LiRbNa₂Se₂ (space group P4mm) was studied in GGA-PBEsol, where its unit-cell volume equals 164.1 Å³, its number of formula units Z equals 1 and its volume per atom equals 27.34 Å³.

Mg₂RhCuSb₂ (space group I-42d) was studied in r2SCAN+rVV10, where its unit-cell volume (Z = 4) equals 469.4 Å³.

Within GGA-PBE, Rb₂PtS₂ (space group Immm) is found to have a unit-cell volume (10 atoms) of 272.3 Å³.

Hg₂As₃Br (space group C2/c) was studied in MACE-MPA-0 (machine-learned potential), where its unit-cell volume (24 atoms) equals 663.8 Å³.

MoPt4 (space group I4/mmm) was studied in PBEsol+D3(BJ)-ATM, where its unit-cell volume (Z = 2) equals 146.8 Å³.

Li4GeSi (space group Amm2) was studied in r²SCAN, where its unit-cell volume (12 atoms) equals 177.2 Å³.

Within r2SCAN-L, Na₃AsS₄ (space group I-43m) is found to have a unit-cell volume of 352.4 Å³ and a number of formula units Z of 2.

Pt2CuAl6 (space group P-3m1) was studied in optB88-vdW, where its unit-cell volume equals 154.5 Å³ and its number of formula units Z equals 1.

Within r²SCAN, Y₃Pd₂Al₇ (space group R-3m) is found to have a unit-cell volume (hexagonal axes) of 676.3 Å³ and a number of formula units Z of 3.

VMo₂Si (space group Ama2) was studied in r²SCAN, where its unit-cell volume (Z = 4) equals 223.0 Å³.

Within MS1, Ba₄Au₂AsP (space group P2/m) is found to have a unit-cell volume (8 atoms) of 304.3 Å³ and a volume per atom of 38.04 Å³.

Sn₂TiGe₃Se₁₂ (space group P1) was studied in MACE-MPA-0 (machine-learned potential), where its unit-cell volume equals 552.4 Å³ and its number of formula units Z equals 1.

Within r²SCAN, Nb6MoCo5 (space group Immm) is found to have a unit-cell volume (Z = 2) of 360.0 Å³.

Within r2SCAN+D3(BJ), AlBAs₂ (space group R3m) is found to have a unit-cell volume (hexagonal axes) of 431.4 Å³, a number of atoms in the cell of 24 and a volume per atom of 17.98 Å³.

Li₄TaBiV₂O₁₂ (space group R3) was studied in GGA-PBEsol, where its unit-cell volume (hexagonal axes, Z = 3) equals 607.4 Å³.

RbLi7O4 (space group P-43m) was studied in GGA-PBEsol, where its unit-cell volume equals 126.2 Å³, its number of formula units Z equals 1 and its volume per atom equals 10.52 Å³.